BaSO₃ (space group #6) by r2SCAN (remark: signs depend on the cell's orientation) → clamped-ion electro-optic coefficient r11 0.64 pm/V, clamped-ion electro-optic coefficient r62 -0.45 pm/V, clamped-ion electro-optic coefficient r31 0.28 pm/V, clamped-ion electro-optic coefficient r53 0.28 pm/V, clamped-ion electro-optic coefficient r21 -0.43 pm/V, clamped-ion electro-optic coefficient r13 -0.10 pm/V
Zn(OH)₂ (space group #19) by r2SCAN (remark: signs depend on the cell's orientation) → clamped-ion electro-optic coefficient r63 -0.11 pm/V, clamped-ion electro-optic coefficient r52 -0.11 pm/V, clamped-ion electro-optic coefficient r41 -0.11 pm/V
Ca₃ZnO₄ (space group #31) by r2SCAN (remark: signs depend on the cell's orientation) → clamped-ion electro-optic coefficient r33 -1.09 pm/V, clamped-ion electro-optic coefficient r13 -0.02 pm/V, clamped-ion electro-optic coefficient r23 -0.03 pm/V, clamped-ion electro-optic coefficient r42 -0.03 pm/V, clamped-ion electro-optic coefficient r51 -0.02 pm/V
AlPS₄ (space group #23) by r²SCAN and r²SCAN+rVV10 (remark: signs depend on the cell's orientation) → clamped-ion electro-optic coefficient r41 -1.43 pm/V, clamped-ion electro-optic coefficient r52 -1.05 pm/V, clamped-ion electro-optic coefficient r63 -1.13 pm/V
BaMg₂Al₂N₄ (space group #8) by r2SCAN (remark: signs depend on the cell's orientation) → clamped-ion electro-optic coefficient r62 -1.13 pm/V, clamped-ion electro-optic coefficient r21 -1.20 pm/V, clamped-ion electro-optic coefficient r33 0.67 pm/V, clamped-ion electro-optic coefficient r31 0.42 pm/V, clamped-ion electro-optic coefficient r53 0.41 pm/V, clamped-ion electro-optic coefficient r11 0.70 pm/V
CuGaI4 (space group I-4) by r²SCAN and r²SCAN+rVV10 (remark: signs depend on the cell's orientation) → clamped-ion electro-optic coefficient r41 3.29 pm/V, clamped-ion electro-optic coefficient r63 3.61 pm/V, clamped-ion electro-optic coefficient r13 -2.50 pm/V, clamped-ion electro-optic coefficient r51 -2.28 pm/V
BaCaAuSb (space group #216) by r²SCAN and r²SCAN+rVV10 (remark: signs depend on the cell's orientation) → clamped-ion electro-optic coefficient r41 1.44 pm/V